Computed values

gurimite (barium orthovanadate), hole-type charge carriers | r²SCAN + spin-orbit coupling | Seebeck coefficient at 600 K (doping 1e+18 per cm³) 808 μV/K | Seebeck coefficient at 600 K (doping 1e+19 per cm³) 610 μV/K | Seebeck coefficient at 600 K (doping 1e+20 per cm³) 412 μV/K | Seebeck coefficient at 600 K (doping 1e+21 per cm³) 220 μV/K
weberite-type La3TaO7 (Cmcm), holes | r²SCAN + spin-orbit coupling | Seebeck coefficient at 600 K (doping 1e+18 per cm³) 716 μV/K | Seebeck coefficient at 600 K (doping 1e+19 per cm³) 518 μV/K | Seebeck coefficient at 600 K (doping 1e+20 per cm³) 321 μV/K | Seebeck coefficient at 600 K (doping 1e+21 per cm³) 140 μV/K
monoclinic Zn2Ge2As3P (C2, #5), negative charge carriers (e⁻) | HSE06 + spin-orbit coupling | Seebeck coefficient at 600 K (doping 1e+18 per cm³) -504 μV/K | Seebeck coefficient at 600 K (doping 1e+19 per cm³) -321 μV/K | Seebeck coefficient at 600 K (doping 1e+20 per cm³) -175 μV/K | Seebeck coefficient at 600 K (doping 1e+21 per cm³) -78 μV/K
tetragonal LiYF4 (lithium yttrium fluoride) (I41/a, #88), negative charge carriers (e⁻) | r²SCAN + spin-orbit coupling (remark: The electrons are so heavy that they may hop rather than move in bands, which the calculation assumes) | Seebeck coefficient at 600 K (doping 1e+18 per cm³) -880 μV/K | Seebeck coefficient at 600 K (doping 1e+19 per cm³) -682 μV/K | Seebeck coefficient at 600 K (doping 1e+20 per cm³) -484 μV/K | Seebeck coefficient at 600 K (doping 1e+21 per cm³) -285 μV/K
Sr2Sb2O2Se3 (C2/m), holes | r²SCAN + spin-orbit coupling (remark: The undoped crystal's own electrons and holes change the coefficient by 10 μV/K or more up to 10¹⁸ per cm³ at 900 K, and the second set's often at heavier doping and lower temperature too. Those values hang on the gap, and on giving electrons and holes the same relaxation time. r2SCAN usually makes a gap too narrow. HSE06 gives these bands a gap of 1.12 eV) | Seebeck coefficient at 600 K (doping 1e+18 per cm³) 517 μV/K | Seebeck coefficient at 600 K (doping 1e+19 per cm³) 322 μV/K | Seebeck coefficient at 600 K (doping 1e+20 per cm³) 160 μV/K | Seebeck coefficient at 600 K (doping 1e+21 per cm³) 61 μV/K
Ba3YIrO6 (R-3c), holes | r²SCAN + spin-orbit coupling (remark: The holes are so heavy that they may hop rather than move in bands, which the calculation assumes) | Seebeck coefficient at 600 K (doping 1e+18 per cm³) 785 μV/K | Seebeck coefficient at 600 K (doping 1e+19 per cm³) 587 μV/K | Seebeck coefficient at 600 K (doping 1e+20 per cm³) 388 μV/K | Seebeck coefficient at 600 K (doping 1e+21 per cm³) 184 μV/K
monoclinic Ba3Si2As4 (C2/c, #15), negative charge carriers (e⁻) | HSE06 + spin-orbit coupling | Seebeck coefficient at 600 K (doping 1e+18 per cm³) -536 μV/K | Seebeck coefficient at 600 K (doping 1e+19 per cm³) -342 μV/K | Seebeck coefficient at 600 K (doping 1e+20 per cm³) -175 μV/K | Seebeck coefficient at 600 K (doping 1e+21 per cm³) -60 μV/K
orthorhombic YO(NO3) (yttrium oxynitrate) (Pcca, #54), negative charge carriers (e⁻) | HSE06 + spin-orbit coupling (remark: The electrons are so heavy that they may hop rather than move in bands, which the calculation assumes) | Seebeck coefficient at 600 K (doping 1e+18 per cm³) -826 μV/K | Seebeck coefficient at 600 K (doping 1e+19 per cm³) -628 μV/K | Seebeck coefficient at 600 K (doping 1e+20 per cm³) -429 μV/K | Seebeck coefficient at 600 K (doping 1e+21 per cm³) -228 μV/K